Simulation summary

r2SCAN+rVV10 with HSE06 band edges predicts that a film of BiOI(001) [P4/nmm] on BaSnO3(110) [Pm-3m], coincidence cell 2 has a band offset VBM(BiOI) − VBM(BaSnO3) of 0.759 eV and a band offset CBM(BiOI) − CBM(BaSnO3) of 0.186 eV. r2SCAN+rVV10 with HSE06 band edges gives a film of GeAsSe(001) [Pnna] on LuNbO4(010) [C2/c] a band offset VBM(GeAsSe) − VBM(LuNbO4) of 2.31 eV and a band offset CBM(GeAsSe) − CBM(LuNbO4) of -0.616 eV. r2SCAN+rVV10 with HSE06 band edges predicts that a film of GdScO3(110) [Pnma] on BaCu2O2(100) [I41/amd] (remark: 4f levels left out) has a band offset VBM(GdScO3) − VBM(BaCu2O2) of -1.83 eV and a band offset CBM(GdScO3) − CBM(BaCu2O2) of 1.87 eV. r2SCAN+rVV10 with HSE06 band edges gives a film of CdSnP2(110) [I-42d] on SiO2(01-11) [P3221] a band offset VBM(CdSnP2) − VBM(SiO2) of 3.61 eV and a band offset CBM(CdSnP2) − CBM(SiO2) of -3.06 eV. r2SCAN+rVV10 with HSE06 band edges predicts that a film of InAs(111)A [F-43m] on CaMg2As2(0001) [P-3m1] has a band offset VBM(InAs) − VBM(CaMg2As2) of 0.195 eV and a band offset CBM(InAs) − CBM(CaMg2As2) of -1.36 eV. r2SCAN+rVV10 with HSE06 band edges predicts that a film of BaTiO3(11-20) [R3m] on AlInP2(100) [P-4m2] [zincblende (110)] has a band offset VBM(BaTiO3) − VBM(AlInP2) of -3.59 eV and a band offset CBM(BaTiO3) − CBM(AlInP2) of -2.11 eV. r2SCAN+rVV10 with HSE06 band edges predicts that a film of InGaAs2(112) [P-4m2] [zincblende (110)] on BAs(110) [F-43m] has a band offset VBM(InGaAs2) − VBM(BAs) of 0.17 eV and a band offset CBM(InGaAs2) − CBM(BAs) of -1.03 eV. r2SCAN+rVV10 with HSE06 band edges predicts that P6322 BaAl2O4(0001) on Pmc21 AlGaN2(010) [wurtzite (10-10)] has a band offset VBM(BaAl2O4) − VBM(AlGaN2) of -1.00 eV and a band offset CBM(BaAl2O4) − CBM(AlGaN2) of 0.25 eV. r2SCAN+rVV10 with dielectric-dependent hybrid r2SCAN band edges gives I-42d ZnGeP2(110) on F-43m CuCl(110) (remark: this method missed its lab check) a band offset VBM(ZnGeP2) − VBM(CuCl) of 0.66 eV and a band offset CBM(ZnGeP2) − CBM(CuCl) of -0.50 eV. r2SCAN+rVV10 with HSE06 band edges gives a film of TaBO4(110) [I41/amd] on MgH2(101) [P42/mnm] a band offset VBM(TaBO4) − VBM(MgH2) of -0.72 eV and a band offset CBM(TaBO4) − CBM(MgH2) of -0.31 eV. DFT-HSE06 gives a film of BeTe(110) [F-43m] on AlGaAs2(100) [P-4m2] [zincblende (110)], coincidence cell 3 (remark: this method missed its lab check) a band offset VBM(BeTe) − VBM(AlGaAs2) of -0.02 eV and a band offset CBM(BeTe) − CBM(AlGaAs2) of 0.59 eV. r2SCAN+rVV10 with dielectric-dependent hybrid r2SCAN band edges gives P-4m2 Si3Ge(112) [diamond structure (110)] on P-4m2 InGaP2(100) [zincblende (110)], fit 2 (remark: not checked against measurements) a band offset VBM(Si3Ge) − VBM(InGaP2) of 0.43 eV and a band offset CBM(Si3Ge) − CBM(InGaP2) of -0.67 eV. r2SCAN+rVV10 with HSE06 band edges predicts that a film of HgI2(001) [P42/nmc] on PbSe(100) [Fm-3m] has a band offset VBM(HgI2) − VBM(PbSe) of -1.63 eV. r2SCAN+rVV10 with HSE06 band edges predicts that a film of TiO2(100) [P42/mnm] on MoTe2(0001) [P63/mmc] has a band offset VBM(TiO2) − VBM(MoTe2) of -2.69 eV and a band offset CBM(TiO2) − CBM(MoTe2) of -0.525 eV. r2SCAN+rVV10 with HSE06 band edges gives P63mc AlN(11-20) on F-43m ZnS(110) a band offset VBM(AlN) − VBM(ZnS) of -0.700 eV and a band offset CBM(AlN) − CBM(ZnS) of 1.54 eV. r2SCAN+rVV10 with HSE06 band edges predicts that a film of KO(110) [Cmce] on HfO2(101) [P42/nmc] has a band offset VBM(KO) − VBM(HfO2) of 2.04 eV and a band offset CBM(KO) − CBM(HfO2) of -0.0239 eV. r2SCAN+rVV10 with HSE06 band edges gives P-3m1 La2O3(0001) on Cmcm Ta3N5(001) a band offset VBM(La2O3) − VBM(Ta3N5) of -1.12 eV and a band offset CBM(La2O3) − CBM(Ta3N5) of 1.92 eV. r2SCAN+rVV10 with HSE06 band edges predicts that Pnma LaYO3(100) on I41/a BaMoO4(001) has a band offset VBM(LaYO3) − VBM(BaMoO4) of 1.43 eV and a band offset CBM(LaYO3) − CBM(BaMoO4) of 2.26 eV. r2SCAN+rVV10 with HSE06 band edges gives a film of PbTiO3(210) [P4mm] on BaO2(001) [I4/mmm] a band offset VBM(PbTiO3) − VBM(BaO2) of 0.34 eV and a band offset CBM(PbTiO3) − CBM(BaO2) of -0.66 eV. r2SCAN+rVV10 with HSE06 band edges gives a film of CaF2(111) [Fm-3m] on ZrCl2(0001) [R3m] a band offset VBM(CaF2) − VBM(ZrCl2) of -4.95 eV and a band offset CBM(CaF2) − CBM(ZrCl2) of 3.18 eV. r2SCAN+rVV10 with HSE06 band edges predicts that a film of CaCd2P2(10-11) [P-3m1] on SrZn2As2(10-11) [P-3m1] has a band offset VBM(CaCd2P2) − VBM(SrZn2As2) of -0.46 eV and a band offset CBM(CaCd2P2) − CBM(SrZn2As2) of 0.07 eV. r2SCAN+rVV10 with HSE06 band edges predicts that a film of Zn3Mo2O9(10-2) [P21/m] on Ta2O5(111) [C2/c] has a band offset VBM(Zn3Mo2O9) − VBM(Ta2O5) of 0.27 eV and a band offset CBM(Zn3Mo2O9) − CBM(Ta2O5) of -0.01 eV. r2SCAN+rVV10 with HSE06 band edges gives a film of Mg2Sn(111) [Fm-3m] on GeO2(10-10) [P3121] a band offset VBM(Mg2Sn) − VBM(GeO2) of 4.71 eV and a band offset CBM(Mg2Sn) − CBM(GeO2) of -0.680 eV. r2SCAN+rVV10 with dielectric-dependent hybrid r2SCAN band edges predicts that a film of ZnGeAs2(110) [I-42d] on ZnSiAs2(110) [I-42d] (remark: not checked against measurements) has a band offset VBM(ZnGeAs2) − VBM(ZnSiAs2) of 0.27 eV and a band offset CBM(ZnGeAs2) − CBM(ZnSiAs2) of -0.53 eV.